First-principles data

PET-OMAD-S (machine-learned potential) gives Cu2CdSiSe2Te2 (Fmm2) a unit cell volume of 786.9 Å³ and a number of formula units Z of 4.
rMS-RPBEl predicts that tetragonal EuFeCoP₂ (#119) has a volume of the conventional unit cell of 151.8 Å³ and a number of formula units Z of 2.
r²SCAN predicts that orthorhombic Sr₂PtAu (#38) has a unit cell volume of 222.3 Å³, a number of atoms in the cell of 8 and a volume per atom of 27.78 Å³.
optB88-vdW predicts that tetragonal HfMgAl₂ (#123) has a conventional cell volume (4 atoms) of 73.31 Å³ and a volume per atom of 18.33 Å³.
r2SCAN+rVV10 predicts that CsAgCdCl4 (P21/m) has a conventional cell volume of 408.0 Å³ and a number of formula units Z of 2.
r2SCAN+rVV10 gives defect chalcopyrite cadmium aluminum selenide a cell volume V (14 atoms) of 357.4 Å³.
HSE06+D3 predicts that tetragonal CaClAt (#129) has a cell volume V (Z = 2) of 178.5 Å³.
r²SCAN predicts that FePt5 (Cmmm) has a unit cell volume (12 atoms) of 178.7 Å³.
r2SCAN+rVV10 gives hexagonal Au₂PbSb (#187) a volume of the conventional unit cell (4 atoms) of 96.72 Å³.
PET-OMat-S (machine-learned potential) predicts that hexagonal ThCu₂H₂ (#191) has a unit-cell volume of 60.26 Å³, a number of atoms in the cell of 5 and a volume per atom of 12.05 Å³.
r2SCAN+U gives cubic La₈Cu₇NbO₂₄ (#221) a cell volume of 469.6 Å³ and a number of atoms in the cell of 40.
r2SCAN+U predicts that K3Zn2MnF9 (P4/mmm) has a unit-cell volume (15 atoms) of 206.4 Å³.
r²SCAN predicts that monoclinic Mn₂Ag₁₅O₃ (#8) has a unit cell volume (40 atoms) of 628.4 Å³.
GGA-PBEsol predicts that tetragonal TaNi₅PdAl (#123) has a volume of the conventional unit cell of 95.80 Å³ and a number of formula units Z of 1.
LDA gives cubic Hf₃TaN (#221) a unit cell volume of 82.58 Å³ and a number of atoms in the cell of 5.
optB86b-vdW predicts that tetragonal Cs₂MgPbS₄ (#121) has a conventional cell volume of 477.0 Å³ and a number of formula units Z of 2.